r2SCAN gives BaLa2Sc2O7 [P42/mnm] a K0 of 142 GPa.